DFT results

With r²SCAN, we obtain for Sr6TaO8 in Fm-3m, #225 a heat capacity at 50 K and constant volume of 80 J/(mol K), a heat capacity at 100 K and constant volume of 177 J/(mol K), a heat capacity at 200 K and constant volume of 285 J/(mol K), a heat capacity at 298 K and constant volume of 326 J/(mol K), a heat capacity at 600 K and constant volume of 360 J/(mol K) and a heat capacity at 1000 K and constant volume of 369 J/(mol K).